Calculations on Cr6SiS in Pm-3 with PBE yield a net magnetic moment of 0.00 μB/formula unit.
Calculations on cubic PbHfO3 in Pm-3m with r²SCAN+rVV10 yield a total magnetic moment per formula unit of 0.00 μB.
With r²SCAN, we obtain for Sc2Sb in P4/nmm (remark: the magnetic order is undecided) a total magnetic moment per formula unit of 0.41 μB.
With r²SCANh, we obtain for Hg4ZnSe5 in R3m a net moment of 0.00 μB/formula unit.
With HSE06, we obtain for CdZnO2 in I-42d a total magnetic moment per formula unit of 0.00 μB.
Calculations on AlC in P63/mmc with r²SCAN+rVV10 yield a total magnetic moment per formula unit of 0.00 μB.
Calculations on Co3PtNi2 in P2/m with LDA (VWN) (remark: another spin order may be lower) yield a magnetic moment of 6.73 μB per formula unit.
With r²SCAN, we obtain for ScGeTaN4 in P4_1 a net magnetic moment of 0.00 μB per formula unit.
With r²SCAN+rVV10, we obtain for Na2BiTaO6 in P2_1/c a net moment of 0.00 μB/formula unit.
With PBE, we obtain for W6Co16Ge6Si in Fm-3m a magnetic moment of 0.00 μB per formula unit.
Calculations on BiScO2 in P-1 with r²SCAN+rVV10 yield a net magnetic moment of 0.00 μB/formula unit.
Calculations on CsZnAlF6 in Imma with r²SCAN yield a net moment per formula unit of 0.00 μB.